DFT results

1. NiAs-type AlP (P63/mmc): GGA-PBEsol frequency of the lowest Γ-point optical mode (negative values denote imaginary frequencies) 188.4 cm-1
2. TaMoN (P4/nmm): r²SCAN+rVV10 K_0 330 GPa